First-principles data

Al(001) deposited on Al2O3(0001) (corundum type) by r²SCAN+rVV10 with HSE06 band edges -> Schottky barrier Φn 4.56 eV [experimental value: Al on Al2O3: Schottky barrier for electrons 1.49 eV (film, glow-discharge-grown oxide in Al-Al2O3-Al junction, lower-barrier interface, photoemission)]
Se substituting for Si at the type-B NiSi2(111)/Si(111) interface, at a coverage of 1.95 × 10¹⁴ atoms cm⁻² by r2SCAN (remark: an idealized interface; this method failed its lab check) -> Schottky barrier height for electrons 0.27 eV, SBH for holes 0.51 eV
Pnma PtSi(100) on F-43m AlP(110) by r²SCAN+rVV10 with HSE06 band edges (remark: this method failed a lab check: a barrier's change between two metals on one substrate) -> Schottky barrier Φn 0.82 eV, Schottky barrier Φp 1.44 eV
Al on F-terminated diamond(001) by r²SCAN with HSE06 band edges (remark: this method failed its lab check) -> Schottky barrier Φn 1.19 eV, Schottky barrier Φp 4.10 eV
a-Si0.6Y0.4O1.8 gate dielectric on monolayer MoSe2 by r²SCAN with hybrid band edges (remark: a learned potential made the glass; this method failed its lab check) -> conduction-edge offset (barrier for electrons) 2.46 eV, valence-edge offset (barrier for holes) 3.351 eV
VCoSi in contact with GaN(0001) by r²SCAN with HSE06 band edges (remark: this method failed its lab check) -> Schottky barrier Φn 0.27 eV, Schottky barrier Φp 2.88 eV
Nb2AlC on GaN(0001) by r²SCAN with HSE06 band edges (remark: this method failed its lab check) -> Schottky barrier Φn -0.02 eV, Schottky barrier Φp 3.17 eV
LaSi2 in contact with SiGe(001) by r²SCAN with HSE06 band edges -> Schottky barrier Φn 0.95 eV, Schottky barrier Φp 0.08 eV
NbIr3 in contact with Ga2AsSb(110) by r²SCAN with HSE06 band edges (remark: this method failed its lab check) -> Schottky barrier Φn 0.26 eV, Schottky barrier Φp 0.15 eV
cubic NbN(100)/monoclinic Lu2Si2O7(110) Schottky contact by r²SCAN+rVV10 with HSE06 band edges (remark: this method failed a lab check: a barrier's change between two metals on one substrate) -> Schottky barrier Φn 1.88 eV, Schottky barrier Φp 4.84 eV
Ti2AlN in contact with AlGaN2(10-10) by r²SCAN with HSE06 band edges (remark: this method failed its lab check) -> Schottky barrier Φn 1.58 eV, Schottky barrier Φp 2.60 eV
Al(111) deposited on fluorite-structured BaF2(110) by r²SCAN+rVV10 with HSE06 band edges -> Schottky barrier Φn 2.53 eV
TiB2 in contact with AlAs(001) by r²SCAN with HSE06 band edges (remark: this method failed a lab check: a barrier's change between two contacts on one III–V crystal; this method failed a lab check: a barrier's change between two nitrides or other such compounds on Si or Ge) -> Schottky barrier Φn 0.72 eV, Schottky barrier Φp 1.27 eV
NiGe in contact with Ga2AsSb(001) by r²SCAN with HSE06 band edges (remark: this method failed a lab check: a barrier's change between two contacts on one III–V crystal; this method failed a lab check: a barrier's change between two nitrides or other such compounds on Si or Ge) -> Schottky barrier Φn 0.142 eV, Schottky barrier Φp 0.270 eV
Pm-3m ScAl3(100) on P42/mnm GeO2(100) by r²SCAN+rVV10 with HSE06 band edges (remark: this method failed a lab check: a barrier's change between two metals on one substrate) -> Schottky barrier Φn -0.24 eV, Schottky barrier Φp 3.99 eV
Cl_i at the NiGe(101)/Ge(111) interface, at a coverage of 1.79 × 10¹⁴ atoms cm⁻² by HSE06 (remark: another sort of site lies lower; a lone dopant may differ; an idealized interface; the same calculation in r2SCAN failed its lab check) -> Schottky barrier height for electrons 0.61 eV, SBH for holes 0.14 eV